DFT results

| compound | symmetry | system | theory | result |
|---|---|---|---|---|
| MgY3Al2 | P4/mmm | - | r²SCAN | formation energy -0.37 eV per atom |
| C20H28N4NiO14 | P-1 | - | r2SCAN+rVV10 | elastic constant (C45) -0.7 GPa; elastic constant (C46) -1.1 GPa; elastic constant (C56) -2.3 GPa |
| Ru5GeSi4 | P4/mmm | - | r²SCAN | elastic constant (C11) 522 GPa; elastic constant (C12) 140 GPa; elastic constant (C13) 160 GPa; elastic constant (C33) 479 GPa; elastic constant (C44) 79.1 GPa; elastic constant (C66) 80.2 GPa |
| ordered BiTe0.5Se2.5 | P-3m1 | - | r2SCAN+rVV10 | density 6.87 g/cm³; energy above competing phases 13 meV/atom; cohesive energy 2.90 eV/atom; states at Fermi level 0.01 per eV per atom |
| Rh2Pt | P-3m1 | - | r²SCAN | states at the Fermi level 1.50 per eV per atom |
| Sc2Pd4InSn | R-3m | - | r²SCAN | volume 17.4 Å³ per atom |
| Al2CS | P-3m1 | (0001) facet | r2SCAN+rVV10 | surface ionization energy 5.85 eV |
| CsMg4PAs2 | P4/mmm | at 1.5 GPa | MACE-MPA-0 (machine-learned potential) | volume 25.1 Å³ per atom |
| tetragonal PbTiO3 | P4mm | H interstitial | r2SCAN with HSE06 band edges | transition level above valence band (+1/-1) 2.71 eV; transition level below conduction band (+1/-1) 0.35 eV |
| YSc2Se4 | P2/m | - | r²SCAN | states at the Fermi level per eV per atom of its element (Y 4d) 0.48; states at the Fermi level per eV per atom of its element (Sc 3d) 0.66; states at the Fermi level per eV per atom of its element (Se 4p) 0.043 |
| KNaPuCl6 | P-31c | - | HSE | calculated band gap 2.88 eV |
| C19H15BrO3 | P-1 | - | r2SCAN+rVV10 | energy above hull 236 meV/atom; cohesive energy 5.16 eV/atom; density 1.65 g/cm³ |